Calculated properties

We ran HSE06 on chalcopyrite LiGaTe2 and found that its lattice thermal conductivity along a at 300 K by the Boltzmann equation in HSE06 is 5.95 W/(m K), its lattice thermal conductivity along b at 300 K by the Boltzmann equation in HSE06 is 5.95 W/(m K), its lattice thermal conductivity along c at 300 K by the Boltzmann equation in HSE06 is 8.44 W/(m K), its free path beyond which half of the heat is carried at 300 K by the Boltzmann equation in HSE06 is 137.6 nm, its mean lattice thermal conductivity with one isotope of each element at 300 K by the Boltzmann equation in HSE06 is 7.00 W/(m K) and its share of the heat-carrying phonons' scattering that is by four-phonon collisions at 300 K by the Boltzmann equation in HSE06 is 18.8 %.
We ran HSE06 on K2SrCdSb2 (space group Pmc21) and found that its lattice thermal conductivity along a at 300 K by the Boltzmann equation in HSE06 is 1.09 W/(m K), its lattice thermal conductivity along b at 300 K by the Boltzmann equation in HSE06 is 0.59 W/(m K), its lattice thermal conductivity along c at 300 K by the Boltzmann equation in HSE06 is 0.87 W/(m K), its free path beyond which half of the heat is carried at 300 K by the Boltzmann equation in HSE06 is 13.4 nm, its mean lattice thermal conductivity with one isotope of each element at 300 K by the Boltzmann equation in HSE06 is 0.85 W/(m K) and its share of the heat-carrying phonons' scattering that is by four-phonon collisions at 300 K by the Boltzmann equation in HSE06 is 9.2 %.
When Al2SnTe (space group No. 122) is calculated with HSE06, the lattice thermal conductivity along a at 300 K by the Boltzmann equation in HSE06 is 19.06 W/(m K), the lattice thermal conductivity along b at 300 K by the Boltzmann equation in HSE06 is 19.06 W/(m K), the lattice thermal conductivity along c at 300 K by the Boltzmann equation in HSE06 is 16.45 W/(m K), the free path beyond which half of the heat is carried at 300 K by the Boltzmann equation in HSE06 is 265.6 nm, the mean lattice thermal conductivity with one isotope of each element at 300 K by the Boltzmann equation in HSE06 is 19.31 W/(m K) and the share of the heat-carrying phonons' scattering that is by four-phonon collisions at 300 K by the Boltzmann equation in HSE06 is 13.0 %.
We ran HSE06 on Hf(CN2)2 (space group No. 60) and found that its lattice thermal conductivity along a at 300 K by the Boltzmann equation in HSE06 is 2.95 W/(m K), its lattice thermal conductivity along b at 300 K by the Boltzmann equation in HSE06 is 1.80 W/(m K), its lattice thermal conductivity along c at 300 K by the Boltzmann equation in HSE06 is 1.94 W/(m K), its free path beyond which half of the heat is carried at 300 K by the Boltzmann equation in HSE06 is 18.7 nm, its mean lattice thermal conductivity with one isotope of each element at 300 K by the Boltzmann equation in HSE06 is 2.24 W/(m K) and its share of the heat-carrying phonons' scattering that is by four-phonon collisions at 300 K by the Boltzmann equation in HSE06 is 30.4 %.
When Ga2GeTe (space group No. 122) is calculated with HSE06, the lattice thermal conductivity along a at 300 K by the Boltzmann equation in HSE06 is 9.76 W/(m K), the lattice thermal conductivity along b at 300 K by the Boltzmann equation in HSE06 is 9.76 W/(m K), the lattice thermal conductivity along c at 300 K by the Boltzmann equation in HSE06 is 8.81 W/(m K), the free path beyond which half of the heat is carried at 300 K by the Boltzmann equation in HSE06 is 92.6 nm, the mean lattice thermal conductivity with one isotope of each element at 300 K by the Boltzmann equation in HSE06 is 9.70 W/(m K) and the share of the heat-carrying phonons' scattering that is by four-phonon collisions at 300 K by the Boltzmann equation in HSE06 is 10.0 %.
When CuGeSiP3 (space group No. 8) is calculated with HSE06, the lattice thermal conductivity along a at 300 K by the Boltzmann equation in HSE06 is 23.64 W/(m K), the lattice thermal conductivity along b at 300 K by the Boltzmann equation in HSE06 is 33.13 W/(m K), the lattice thermal conductivity along c at 300 K by the Boltzmann equation in HSE06 is 20.72 W/(m K), the free path beyond which half of the heat is carried at 300 K by the Boltzmann equation in HSE06 is 382.2 nm, the mean lattice thermal conductivity with one isotope of each element at 300 K by the Boltzmann equation in HSE06 is 26.72 W/(m K) and the share of the heat-carrying phonons' scattering that is by four-phonon collisions at 300 K by the Boltzmann equation in HSE06 is 7.1 %.